Formula  Symmetry  System  Theory  Remark  Lattice thermal conductivity within one 100 nm grain (a) [W/(m K)]  Lattice thermal conductivity within one 100 nm grain (b) [W/(m K)]  Lattice thermal conductivity within one 100 nm grain (c) [W/(m K)]
YCrOTe2  C2/m  at 600 K  r2SCAN meta-GGA  metallic, and in good metals electrons carry most of the heat; the lattice part leaves out scattering by electrons, so may be too high  1.2  2.1  0.81
SrNiPuO6  C2/c  at 600 K  r2SCAN+U  -  2.3  2.3  1.4
YScSi₂O₇  C2, no. 5  at a temperature of 600 K  r2SCAN meta-GGA  -  3.6  2.6  3.1
Mg2InMoO6  P1  at 300 K  r2SCAN+U  -  4.0  4.1  4.1
MgPSeS₂  C2/m, no. 12  at a temperature of 600 K  r2SCAN+rVV10  -  2.9  2.9  0.77
KCoUSe₃  Cmcm, no. 63  at a temperature of 300 K  r2SCAN+rVV10  -  2.4  0.49  2.0
olivine-type NaGdGeO₄  -  at a temperature of 300 K  r2SCAN meta-GGA  -  2.2  3.4  2.5
Ga₇S₁₀  R32, no. 155  at a temperature of 600 K  r2SCAN meta-GGA  -  1.1  1.1  2.0
Mn₂Ge₃O₈  C2/m, no. 12  at a temperature of 600 K  r2SCAN+U  -  3.3  4.5  4.9
Sr3CoRhO6  C2/c  at 300 K  r2SCAN+U  -  1.8  1.5  2.0
EuCdB₅O₁₀  P2₁/c, no. 14  at a temperature of 300 K  r2SCAN meta-GGA  -  2.2  2.2  1.9
MgGaAlS₄  I4̄, no. 82  at a temperature of 600 K  r2SCAN meta-GGA  -  3.0  3.0  4.3
GeO₂ (germanium dioxide)  I4̄2d, no. 122  at a temperature of 300 K  r2SCAN meta-GGA  -  8.4  8.4  5.6
α-CrPO4-type SrCo₂Fe(PO₄)₃  -  at a temperature of 600 K  r2SCAN+U  -  1.8  1.7  2.0
Cu2MnSnSe2S2  C2  at 300 K  r2SCAN meta-GGA  -  2.0  2.2  2.2
Sr₄PtTi₃O₁₂  P4/m, no. 83  at a temperature of 300 K  r2SCAN meta-GGA  -  3.5  3.5  3.5
Rb₃KNa₂Bi₂  P3m1, no. 156  at a temperature of 300 K  r2SCAN+rVV10  -  0.70  0.70  0.46
MoTeO₆  R3̄, no. 148  at a temperature of 300 K  r2SCAN meta-GGA  -  12  12  16
CuIn₂AsS₂  I4̄m2, no. 119  at a temperature of 300 K  r2SCAN meta-GGA  -  3.6  3.6  1.7
BiMnO(AsO4)  P-1  at 300 K  r2SCAN+U  -  2.1  2.2  2.1
SrGeOS₂  P2₁2₁2₁, no. 19  at a temperature of 600 K  r2SCAN meta-GGA  -  1.0  0.63  0.59
SrAg₂SnSe₂S₂  C2, no. 5  at a temperature of 300 K  r2SCAN+rVV10  -  0.41  0.56  0.41
Ni₂O(SO₄)  C2/m, no. 12  at a temperature of 300 K  r2SCAN+U  -  1.4  2.0  0.97
Al₅As₃Se₃  Pmm2, no. 25  at a temperature of 300 K  r2SCAN meta-GGA  -  13  4.4  6.3